DFT results

Q: What does DFT-r2SCAN give for La₂Y₃Si₄ [P2₁/c]?
A: The E_f is -0.85 eV per atom.

Q: What does DFT-r2SCAN give for HfVPd₆ [Fm-3m]?
A: The E_f is -0.58 eV per atom.

Task: estimate the PET-OMat-S (machine-learned potential) result for VW₂MoSi₈ [Pmmm].
Answer: E_f -0.40 eV per atom

Task: estimate the MS2 result for platinum(II) sulfide [P4₂/mmc].
Answer: E_f -0.31 eV per atom
In experiments on it, the formation enthalpy is -81.6 kJ/mol (cooperite).

Q: What does DFT (LDA) give for strontium zinc oxide [Pnma] (remark: doubtful: this method may have relaxed the cell to another structure than the given one)?
A: The E_f is -2.64 eV per atom.

Q: What does rev-vdW-DF2 give for H3Se2 [P1]?
A: The E_f is 0.07 eV per atom.

Task: estimate the DFT-r2SCAN result for Ca₄MgSe₅ [R-3m].
Answer: E_f -2.13 eV per atom

Q: What does WC give for Cu₂Si₂PBi₃ [C2] (remark: doubtful: it includes the strain energy of another functional's geometry)?
A: The E_f is 0.29 eV per atom.

Task: estimate the DFT-r2SCAN result for Ta3Ir12As2 [C222].
Answer: E_f -0.52 eV per atom

Q: What does TM give for Sc₄Au₂TlCd [P4/mmm] (2/2 SL) (remark: doubtful: it includes the strain energy of another functional's geometry)?
A: The E_f is -0.51 eV per atom.

Task: estimate the r2SCAN+U result for V₃O₄F₂ [P2₁].
Answer: E_f -2.72 eV per atom

Task: estimate the DFT-r2SCAN result for Sc₄GaTeSe₂ [P2/m].
Answer: E_f -1.39 eV per atom

Task: estimate the DFT-r2SCAN result for Y₂(CN₂)NBr [Cmmm].
Answer: E_f -1.50 eV per atom

Q: What does r2SCAN+rVV10 give for BaMgBiH [P3m1]?
A: The E_f is -0.81 eV per atom.

Q: What does DFT-r2SCAN give for Mg₃Pt₂Ga [Ibam]?
A: The E_f is -0.67 eV per atom.

Task: estimate the DFT-r2SCAN result for Na₂TiWO₆ [P4mm].
Answer: E_f -2.60 eV per atom